{"formula": "AlGaN2", "sg": "Cm", "xc": "DFT-r2SCAN", "isotropically averaged linear thermal expansion coefficient (TEC) at 300 K [ppm/°C]": 3.090, "Grüneisen parameter at 300 K": 0.769, "constant-pressure heat capacity at 300 K [J/(mol K)]": 65.04, "S(298.15 K) [J/(mol K)]": 51.68}
{"formula": "Ti6ZnAs2", "sg": "P-62m, no. 189", "xc": "DFT-r2SCAN", "energy above the ground-state hull [meV per atom]": 39, "cohesive energy of the solid [eV per atom]": 4.58, "DOS at the Fermi level [per eV per atom]": 0.71, "γ_bare [mJ/(mol K²)]": 15.12, "density ρ [g/cc]": 5.78}